* zircon-type LuVO4 (space group I41/amd), interstitial H: r2SCAN with HSE06 band edges PL FWHM (300 K, hole capture, initial charge 0) 0.72 eV
* Sc5Zr (space group Amm2): r²SCAN Bader volume averaged over Sc sites 19.9 Å3, Bader volume averaged over Zr sites 43.1 Å3
* PbMn(PO4)2 (space group #12): r2SCAN+U T_ord (mean field) 21 K, asymptotic Curie temperature -23 K
* amorphous Ge10Te90: r2SCAN+rVV10 (remark: a learned potential made the glass; this method failed its lab check; its conductivities tend to be low) diffuson thermal conductivity (Allen-Feldman) at 300 K 0.132 W m⁻¹ K⁻¹, thermal diffusivity (300 K) 0.118 mm²/s
* KAsF4 (space group #5): GGA-PBEsol volume per atom 17.3 Å³/atom
* CrV4S8 (space group #194): r²SCAN n-type DOS effective mass 4.8 m_e, effective DOS N_c (T = 300 K) 2.6e+20 cm⁻³, energy of the next same-spin conduction band above the lowest conduction band 0.00 eV, m_h 3.6 m_e, density of states effective mass of holes 3.5 m_e, effective density of states at the valence band edge at 300 K 1.6e+20 cm⁻³
* MgS (space group #160), electrons in the conduction band: r2SCAN+SOC thermoelectric power at 900 K and a carrier density of 1e+18 cm⁻³ -474 μV/K, thermoelectric power at 900 K and a carrier density of 1e+19 cm⁻³ -280 μV/K, thermoelectric power at 900 K and a carrier density of 1e+20 cm⁻³ -131 μV/K
* Cs2WF6 (space group P-3m1): r2SCAN+U asymptotic Curie temperature -0.37 K
* HfFe5 (space group #216), under 5 GPa: GGA-PBEsol frequency of the lowest Γ-point optical mode (negative values denote imaginary frequencies) 174.4 cm⁻¹
* Na4WSe4S (space group #2), non-spin-polarized: r²SCAN crystal density 3.74 g/cm^3, cohesive energy 3.47 eV/atom
* MgGaAlTe3Se (space group #1): r²SCAN rms deviation of magnesium atoms from their equilibrium positions along one axis at 0 K 6.2 pm, rms deviation of magnesium atoms from their equilibrium positions along one axis at 300 K 13.0 pm, rms deviation of aluminum atoms from their equilibrium positions along one axis at 0 K 5.5 pm, rms deviation of aluminum atoms from their equilibrium positions along one axis at 300 K 11.6 pm, rms deviation of gallium atoms from their equilibrium positions along one axis at 0 K 4.6 pm, rms deviation of gallium atoms from their equilibrium positions along one axis at 300 K 11.3 pm
* SrMg2BiSb (space group #63): HSE crystal density 5.145 g/cm^3, mean nearest-neighbour (NN) spacing 3.046 Å, cell parameter a 6.392 Å, length of lattice vector b 14.76 Å, lattice parameter c 6.390 Å, average nearest-neighbor distance around Bi (CN = 4) 2.949 Å
* Li4Cu3NiO7F (space group R3m): r2SCAN+U crystal density 4.89 g/cm^3, energy relative to competing phases 99 meV/atom
* Co2Al (space group #194): SCAN net magnetic moment μ 0.99 μB/atom
* BiMg2VO6 (space group #62): HSE computed bandgap energy 4.61 eV
* AgS2 (space group #12), temp. 300 K: r2SCAN+rVV10 median MFP of heat-carrying phonons 21 nm, median heat-carrier speed 1.8 km/s, τ_median of heat-conducting phonons 11 ps
* Sc5CAs2 (space group Pbam): r²SCAN shortest Sc–C bond length 2.22 Å, shortest Sc–As bond length 2.70 Å
* CoCu2Al (010) surface (space group #12), 5.4 Å thick film: r2SCAN+rVV10 net magnetic moment μ 0.40 μB/atom
* ordered CrSeCl0.5I0.5 (space group #25), biaxially strained by +3% in the (001) plane: MVS net magnetic moment μ 1.00 μB/atom
* KGaTe2 (space group #15): r2SCAN+rVV10 shifted to the HSE06 gap long-wavelength refractive index 2.45, ε_∞ 6.03, index of refraction at 589 nm 2.72, Δn (long-wavelength limit) 0.090, double refraction for 589 nm light 0.187, absorption threshold for vertical transitions at α = 1 μm⁻¹ 2.43 eV
* AgCuIn2S4 (space group #82): r2SCAN+D4 E_f -0.65 eV/atom
* Cu2CoF6 (space group #12): r2SCAN+U shear modulus 23.1 GPa, Young's modulus 62.2 GPa, negative ratio of transverse to axial strain 0.35, crystal density 4.58 g/cm^3, inverse volume compressibility 60.5 GPa, universal anisotropic index 6.5
* CsGdTe3O8 (space group #148): r²SCAN E_f -1.79 eV/atom
* MnPd14Zn (space group Amm2): r²SCAN volume per atom 14.8 Å³/atom
* Zr4NbFe5 (space group P4/mmm): r²SCAN occupation n_4d per Zr atom 3.2, Zr 4d-band center vs. E_F (occupied states) -2.19 eV, occupation n_4d per Nb atom 4.3, Nb 4d-band center vs. E_F (occupied states) -2.53 eV, occupation n_3d per Fe atom 6.9, Fe 3d-band center vs. E_F (occupied states) -1.74 eV
* La3Pd4As4 (space group #71): r²SCAN elastic constant C11 148 GPa, elastic constant C12 53.9 GPa, elastic constant C13 69.9 GPa, elastic constant C22 173 GPa, elastic constant C23 89.1 GPa, elastic constant C33 175 GPa
* TiS3 (space group #11): r2SCAN+rVV10 E_f -1.16 eV/atom
* La6InGe2 (space group Immm): r²SCAN magnetic polarization J 0.038 T, spin polarisation P(E_F) 10 %
* C20H16N14Ni (space group P-1): r2SCAN+rVV10 hole effective mass along [100] 26 m_e
* Ba3ZnSi3 (space group #44): r²SCAN Ba 5d contribution to N(E_F) in states per eV per Ba atom 0.31, Zn 3d contribution to N(E_F) in states per eV per Zn atom 0.002, Si 3p contribution to N(E_F) in states per eV per Si atom 0.088
* CuIn2 (space group C2/c): r²SCAN minimum Cu–Cu interatomic distance 2.67 Å, shortest Cu–In bond length 2.80 Å
* cubic Pt(111) contact to cubic Li2Se(111): r2SCAN+rVV10 with HSE06 band edges (remark: this method failed a lab check: a barrier's change between two metals on one substrate) Φ_Bn 1.58 eV, Φ_Bp 2.10 eV